Crystal, Method, VB1–VB2 splitting [eV]
spinel Sc2ZnS4, r2SCAN, 0.00